Simulation summary

Q: What does r²SCAN and r²SCAN+rVV10 give for Sc(NH3)Br3 in P-1?
A: The electronic permittivity is 3.38, the ionic permittivity is 2.73, the refractive index is 1.84, the birefringence is 0.120, the reflectance below the gap is 0.087 and the electronic polarisability is 16.1 Å³ per formula unit.

Task: estimate the hybrid DFT (HSE06) result for Au8InSn2 in C2/m.
Answer: density of states within about 0.4 eV of the Fermi level 0.271 states/eV per atom

When Ga6SnTe10 (rhombohedral, R32) is measured, the density is 5.68 g/cm³ (X-ray diffraction).
Task: estimate the r²SCAN+rVV10 result for Ga6SnTe10 in C2.
Answer: energy above hull 0.0 meV/atom, cohesive energy 3.12 eV/atom, density 5.58 g/cm³ and formation energy with spin-orbit coupling -0.367 eV/atom

Q: What does r²SCAN+rVV10 shifted to the HSE06 gap give for Cr2MnRb2Se6 in C2/m?
A: The calculated onset above band gap is 0.28 eV, the onset of direct absorption at 10 per μm is 1.43 eV, the direct absorption at 589 nm is 14 per μm and the efficiency of an ideal solar cell 0.5 μm thick by direct absorption is 14.2 %.

Task: estimate the hybrid DFT (HSE06) result for a thin (100)-oriented layer of CaCo2P2 (ca. 8 Å thick, in the ordered crystal's own setting, outermost Ca sites occupied by Ba).
Answer: density of states within about 0.2 eV of the Fermi level 0.428 states/eV per atom

Task: estimate the DFT (r2SCAN) result for C3P3W2Zr4 in C2/c.
Answer: volume 14.5 Å³/atom

Task: estimate the r²SCAN+U result for B2HfO6V in R-3.
Answer: net moment 0.00 μB/atom

Q: What does DFT (r2SCAN) give for GeRhZn in I4/mmm?
A: The volume is 14.9 Å³/atom.

Task: estimate the DFT (r2SCAN) result for amorphous Ge54Nb46 oxide (remark: a learned potential made the glass).
Answer: static dielectric constant 10.026

Task: estimate the DFT (r2SCAN) result for CdMg2S4Zn in I-42m.
Answer: mean phonon frequency (Mg) 262 cm-1, mean phonon frequency (Cd) 100 cm-1, mean phonon frequency (Zn) 145 cm-1 and mean phonon frequency (S) 250 cm-1

Task: estimate the DFT (r2SCAN) result for the CaF4Sn(001) surface in P4/mmm (remark: may be polar).
Answer: surface energy 2.36 J/m2

Q: What does DFT (r2SCAN) give for HfMgZn17 in R3m?
A: The interband ε2 (3 eV) is 22 and the interband ε2 (5 eV) is 4.0.

Task: estimate the r²SCAN+rVV10 result for RbSe4Y in P4/nbm.
Answer: hole mass (in the ab plane) 0.31 m_e

Task: estimate the hybrid DFT (HSE06) result for neutral antisite gold on the tin sublattice (Au(Sn)) in AuBiSn in F-43m (24-atom simulation cell, with respect to the elemental phases) (remark: doubtful: it includes the strain energy of another functional's geometry).
Answer: defect formation energy 0.43 eV

Task: estimate the r²SCAN+rVV10 with independent particles and HSE06's gap, where absorption reaches 1 per μm result for AlGa2LiMgTe4 in P2_1/c (remark: 0.40 eV above the gap).
Answer: photon energy at which absorption reaches 1 per μm 1.28 eV

Q: What does DFT (r2SCAN) give for SrAgO2 in P4/mmm (remark: without LO-TO splitting)?
A: The top optical phonon is 561 cm-1.